trigonal Cr3Hf3C4 [P3m1] by MACE-MPA-0 (machine-learned potential) -> cell volume V (10 atoms) 123.6 Å³
cubic Rh4Ti3HfAs4 [P-43m] by HSE06 -> unit cell volume (12 atoms) 203.5 Å³